Calculated properties

We ran HSE06+D3 on InKS$_2$ [No. 15] and found that its theoretical min. direct gap is 3.33 eV.

When VHf$_3$C$_2$As$_2$ [No. 156] is calculated with r2SCAN, the plasma energy is 2.48 eV, the v$_F$,rms is 3.04 ×10⁵ m/s, the resistivity–mean free path product (ρλ) is 26.8 ×10⁻¹⁶ Ω m², the min. plasma freq. is 1.60 eV, the maximum plasma energy ħω_p is 2.82 eV and the resistivity scaling figure of merit ρλ for the best axis is 21.5 ×10⁻¹⁶ Ω m².

When ordered Zr$_{0.5}$Ti$_{0.5}$N [No. 166] is calculated with r2SCAN, the (ρλ)_max (worst transport axis) is 7.25 ×10⁻¹⁶ Ω m².

We ran PBE0 on As on Si's site next to a vacancy of Si in alpha-quartz SiO2 [P3221] (remark: As_Si–v_Si(-1) has rearranged away from the named sites; the host may rearrange around As_Si–v_Si(-1); As_Si–v_Si(-3) may not be converged) and found that its transition level ε(−1/−3) measured from the VBM is 5.57 eV.